DFT results

## Zn4GaAl in P-3m1
r2SCAN meta-GGA results
magnetic moment per formula unit: 0.00 μB